We ran SevenNet-0 (machine-learned potential) on rutile tin(IV) oxide (space group P42/mnm) and found that its volume of the conventional unit cell is 75.59 Å³ and its number of formula units Z is 2.

When ScNi2TaO6 (space group R3) is calculated with HSE06, the cell volume (hexagonal axes) is 324.6 Å³ and the number of formula units Z is 3.